Computed values

[r2SCAN] Y5As4Se [#71]: centre of gravity of the occupied Se 4p states with respect to the Fermi energy = -4.72 eV
[r2SCAN] LaCo2C2 [#139]: centre of gravity of the occupied C 2p states with respect to the Fermi energy = -4.73 eV